crystal  space group  functional  result
W3CrP8  Cm, No. 8  r2SCAN  states at Fermi level with spin-orbit coupling 0.18 per eV per atom; cohesive energy with spin-orbit coupling 4.80 eV/atom
MgAu8Sn2  Immm, No. 71  r2SCAN  states at Fermi level with spin-orbit coupling 0.29 per eV per atom
Hf2FeSi2  P4/mbm, No. 127  r2SCAN  states at Fermi level with spin-orbit coupling 0.33 per eV per atom; cohesive energy with spin-orbit coupling 5.89 eV/atom
MoO2Te  P-1, No. 2  r2SCAN+U  states at Fermi level with spin-orbit coupling 0.19 per eV per atom